| Formula | Space group | experimental value | Functional | Entropy at 298.15 K [J/(mol K)] |
|---|---|---|---|---|
| Ca2SrO3 | P-3m1 | - | PET-OMAD-S (machine-learned potential) | 138.60 |
| cinnabar-type HgSe | P3221 | HgSe (F-43m): standard entropy 24.1 cal/(mol K) (298 K) | GGA-PBEsol | 99.76 |
| InAl2PAs2 | P3m1 | - | GGA-PBEsol | 177.36 |